Computed values

Calculations on a carbon interstitial in trigonal Sc2CF2 (space group P-3m1) with r²SCAN+rVV10 with HSE06 band edges yield a (+/0) donor level above the valence band of 0.98 eV, a (+/0) donor level below the conduction band of 0.87 eV, a (0/-) acceptor level above the valence band of 1.30 eV, a (0/-) acceptor level below the conduction band of 0.55 eV, a (-/2-) double acceptor level above the valence band of 1.47 eV and a (-/2-) double acceptor level below the conduction band of 0.38 eV.
Calculations on carbon substituting for bismuth in half-Heusler DyNiBi with r²SCAN with HSE06 band edges (remark: 4f levels left out) yield a (0/-) acceptor level above the valence band of 0.01 eV and a (0/-) acceptor level below the conduction band of 0.30 eV.
Calculations on N on S's site in NbS3-I (space group P-1) (site 2i at 0.04 0.13 0.84) with r²SCAN+rVV10 with HSE06 band edges yield a (+/0) donor level above the valence band of 0.50 eV, a (+/0) donor level below the conduction band of 0.60 eV, a (0/-) acceptor level above the valence band of 0.92 eV and a (0/-) acceptor level below the conduction band of 0.17 eV.
With r²SCAN+rVV10 with HSE06 band edges, we obtain for a vacancy on the sulfur sublattice in monoclinic BaGeSiS4 (space group P2_1/m) (4f site at (0.29, 0.5, 0.59)) (remark: further charges may be stable) a (2+/0) transition level above the valence band of 1.26 eV, a (2+/0) transition level below the conduction band of 2.14 eV, a (0/-) acceptor level above the valence band of 2.83 eV, a (0/-) acceptor level below the conduction band of 0.57 eV, a (-/2-) double acceptor level above the valence band of 3.20 eV and a (-/2-) double acceptor level below the conduction band of 0.20 eV.
With HSE06, we obtain for vanadium substituting for zirconium in orthorhombic KCuZrS3 (space group Cmcm) a (0/-) acceptor level above the valence band of 0.17 eV, a (0/-) acceptor level below the conduction band of 1.32 eV, a (-/2-) double acceptor level above the valence band of 1.12 eV and a (-/2-) double acceptor level below the conduction band of 0.37 eV.
With HSE06, we obtain for Zr on Y's site in 2H-YCuO2 (space group P63/mmc) a (+/-) transition level above the valence band of 2.92 eV and a (+/-) transition level below the conduction band of 1.03 eV.
Calculations on an interstitial tantalum atom in 4H-SiC with r²SCAN with HSE06 band edges yield a (2+/+) double donor level above the valence band of 1.75 eV, a (2+/+) double donor level below the conduction band of 1.39 eV, a (+/0) donor level above the valence band of 2.49 eV, a (+/0) donor level below the conduction band of 0.65 eV, a (0/-) acceptor level above the valence band of 2.83 eV and a (0/-) acceptor level below the conduction band of 0.31 eV.
With HSE06, we obtain for titanium substituting for aluminum in amorphous AlO (atomic ratio Al:O = 40:60) (averaged over sites) (remark: this method failed its lab check; a learned potential made the glass) a (+/0) donor level above the valence band of 3.31 eV, a (+/0) donor level below the conduction band of 2.15 eV, a (0/-) acceptor level above the valence band of 5.25 eV and a (0/-) acceptor level below the conduction band of 0.21 eV.
Calculations on sodium substituting for cesium in orthorhombic Cs2SO4 (Wyckoff position 4c at (0.01, 0.25, 0.2)) with r²SCAN with HSE06 band edges yield a (+/0) donor level above the valence band of 1.14 eV, a (+/0) donor level below the conduction band of 5.88 eV, a (0/-) acceptor level above the valence band of 6.63 eV and a (0/-) acceptor level below the conduction band of 0.38 eV.
With HSE06, we obtain for lithium substituting for strontium in rhombohedral Sr6CaZr(BO3)6 (space group R-3) (remark: further charges may be stable) a (0/-) acceptor level above the valence band of 0.85 eV and a (0/-) acceptor level below the conduction band of 5.23 eV.
Calculations on magnesium substituting for yttrium in triclinic YPSe3S (space group P-1) with HSE06 yield a (0/-) acceptor level above the valence band of 0.66 eV and a (0/-) acceptor level below the conduction band of 1.49 eV.
With r²SCAN with HSE06 band edges, we obtain for nitrogen substituting for oxygen in tetragonal BaCu2O2 (space group I4_1/amd) a (0/-) acceptor level above the valence band of 1.49 eV and a (0/-) acceptor level below the conduction band of 1.09 eV.
Calculations on the complex formed by substitutional magnesium and substitutional boron in diamond (C) with HSE06 yield a (+/0) donor level above the valence band of 1.32 eV, a (+/0) donor level below the conduction band of 3.99 eV, a (0/-) acceptor level above the valence band of 2.10 eV, a (0/-) acceptor level below the conduction band of 3.21 eV, a (-/2-) double acceptor level above the valence band of 4.10 eV and a (-/2-) double acceptor level below the conduction band of 1.21 eV.
With DD-RSH-CAM, we obtain for silicon substituting for phosphorus in orthorhombic Li3P7 (space group P2_12_12_1) (4a position with (x, y, z) = (0.03, 0.94, 0.57)) (remark: further charges may be stable) a (0/-) acceptor level above the valence band of 0.57 eV and a (0/-) acceptor level below the conduction band of 2.31 eV.
Calculations on Ir vacancy in GeIrSe (space group P21) (site 2a at 0.28 0.64 0.04) with HSE06 (remark: further charges may be stable) yield a (+/-) transition level above the valence band of 0.79 eV and a (+/-) transition level below the conduction band of 0.56 eV.
Calculations on a vacancy on the fluorine sublattice in beta-AlF3 (at (x, y, z) = (0.22, 0.73, 0.25), Wyckoff 8g) with DD-RSH-CAM yield a (+/0) donor level above the valence band of 10.99 eV, a (+/0) donor level below the conduction band of 4.65 eV, a (0/-) acceptor level above the valence band of 11.66 eV and a (0/-) acceptor level below the conduction band of 3.98 eV.
With r²SCAN+rVV10 with HSE06 band edges, we obtain for a vacancy on the selenium sublattice in monoclinic Si2SeS3 (space group Cm) a (0/-) acceptor level above the valence band of 3.20 eV and a (0/-) acceptor level below the conduction band of 0.29 eV.
With r²SCAN with HSE06 band edges, we obtain for a carbon interstitial in tetragonal B2CS (space group I-42d) (remark: further charges may be stable) a (2+/+) double donor level above the valence band of 0.01 eV, a (2+/+) double donor level below the conduction band of 2.21 eV, a (+/0) donor level above the valence band of 0.91 eV and a (+/0) donor level below the conduction band of 1.32 eV.
Calculations on selenium substituting for phosphorus in monoclinic BeP2 (space group C2/c) (frac. coords [0.17, 0.06, 0.92], Wyckoff symbol 8f) with r²SCAN with HSE06 band edges yield a (+/0) donor level above the valence band of 1.07 eV and a (+/0) donor level below the conduction band of 0.48 eV.
Calculations on the complex formed by an interstitial hydrogen atom and oxygen substituting for sulfur in tungstenite (WS2) (space group P6_3/mmc) with HSE06 yield a (+/0) donor level above the valence band of 1.22 eV and a (+/0) donor level below the conduction band of 0.29 eV.
Calculations on a gallium interstitial in α-Ga4GeO8 with HSE06 yield a (3+/+) transition level above the valence band of 2.95 eV and a (3+/+) transition level below the conduction band of 1.33 eV.
With HSE06, we obtain for a tellurium interstitial in trigonal BaGeTeO6 (space group P312) a (+/0) donor level above the valence band of 3.19 eV and a (+/0) donor level below the conduction band of 1.83 eV.
Calculations on bromine substituting for sulfur in trigonal AgScP2S6 (space group P-31c) with r²SCAN+rVV10 with HSE06 band edges (remark: further charges may be stable) yield a (+/-) transition level above the valence band of 1.57 eV and a (+/-) transition level below the conduction band of 1.39 eV.
With HSE06, we obtain for the complex formed by yttrium substituting for zirconium and hafnium substituting for zirconium in monoclinic ZrO2 a (+/0) donor level above the valence band of 0.30 eV, a (+/0) donor level below the conduction band of 4.91 eV, a (0/-) acceptor level above the valence band of 0.48 eV and a (0/-) acceptor level below the conduction band of 4.73 eV.
Calculations on a vacancy on the nitrogen sublattice in sodalite-type Mg4P6N12S with r²SCAN with HSE06 band edges yield a (-/2-) double acceptor level above the valence band of 6.24 eV and a (-/2-) double acceptor level below the conduction band of 0.11 eV.
With PBE0, we obtain for the complex formed by a silicon-on-nitrogen antisite defect and oxygen substituting for nitrogen in β-Si3N4 (space group P6_3/m) (remark: some electrons of O_N–Si_N(-4) may be the host's own; O_N–Si_N(-4) may not be converged) a (2-/4-) transition level above the valence band of 5.71 eV.
Calculations on K on Ba's site in Ba3Sc4O9 (space group R-3m) (site 6c at 0 0 0.42) with r²SCAN with HSE06 band edges (remark: further charges may be stable) yield a (0/-) acceptor level above the valence band of 0.58 eV and a (0/-) acceptor level below the conduction band of 4.38 eV.
Calculations on the complex formed by a vacancy on the oxygen sublattice and a vacancy on the oxygen sublattice in cassiterite (SnO2) with r²SCAN (remark: v_O–v_O(+4) may not be converged) yield a (4+/2+) transition level above the valence band of 0.19 eV.
Calculations on selenium substituting for arsenic in trigonal BaSr2As2 (space group P-3m1) with HSE06 yield a (+/0) donor level above the valence band of 1.98 eV and a (+/0) donor level below the conduction band of 0.04 eV.
Calculations on a vacancy on the cadmium sublattice in tetragonal CdZn4O5 (space group I-4m2) with r²SCAN with HSE06 band edges (remark: further charges may be stable) yield a (2+/0) transition level above the valence band of 0.46 eV, a (2+/0) transition level below the conduction band of 1.43 eV, a (-/2-) double acceptor level above the valence band of 1.11 eV and a (-/2-) double acceptor level below the conduction band of 0.78 eV.
Calculations on Ca on Hf's site next to Ca on Hf's site in monoclinic HfO2 (space group P21/c) with HSE06 (remark: the host may rearrange around Ca_Hf–Ca_Hf(0); the host may rearrange around Ca_Hf–Ca_Hf(-1)) yield a (0/-) acceptor level above the valence band of 0.78 eV and a (0/-) acceptor level below the conduction band of 4.90 eV.
With DD-RSH-CAM, we obtain for In on Al's site in wurtzite AlN (space group P63mc) a (0/2-) transition level above the valence band of 6.31 eV and a (0/2-) transition level below the conduction band of 0.16 eV.